Simulation summary

Formula, Space group, Functional, Vibrational entropy (50 K) [J/(mol K)], Vibrational entropy (100 K) [J/(mol K)], Vibrational entropy (200 K) [J/(mol K)], Vibrational entropy (298 K) [J/(mol K)], Vibrational entropy (600 K) [J/(mol K)], Vibrational entropy (1000 K) [J/(mol K)], expt.
YAlSe3, Cmc21, r2SCAN+rVV10, 24.0, 66.0, 131.5, 176.0, 260.0, 323.0, -
Na3O6Sr2Ta, "C2/m, No. 12", r²SCAN, 19, 72, 186, 278, 467, 616, -
CsErS4Si, "P2_12_12_1, No. 19", r2SCAN+rVV10, 35.0, 85.4, 166.6, 225.4, 338.8, 426.3, -
Ba2InO5Y, "Cmc2_1, No. 36", r²SCAN, 24.3, 73.8, 167.4, 239.4, 384.3, 495.9, -
Se6SnTe2, "C2/m, No. 12", r2SCAN+rVV10, 60.3, 156.6, 290.7, 376.2, 530.1, 644.4, -
C2SiTi3 MAX phase, -, r²SCAN, 2.4, 16.2, 57.6, 96.6, 184.2, 256.8, -
AlInSrTe4, "P4/nbm, No. 125", r2SCAN+rVV10, 58.1, 135.1, 237.3, 303.1, 422.8, 511.0, -
D023-Ga3Zr, "I4/mmm, No. 139", r²SCAN, 12.8, 46.8, 102.4, 139.6, 207.2, 258.0, -
fcc Rh, -, r²SCAN, 1.8, 8.9, 22.1, 31.2, 48.1, 60.7, standard entropy = 7.53 cal/(mol K) (fcc)
LiMnVO4, Cmcm, r2SCAN+U, 5.6, 28.0, 82.6, 129.5, 232.4, 316.4, -
ScRuSi, P-62m, r²SCAN, 3.0, 16.2, 47.4, 72.0, 120.6, 158.1, -
BiMgO5P, "P2_1/c, No. 14", r²SCAN, 12.0, 40.0, 98.4, 148.0, 260.0, 354.4, -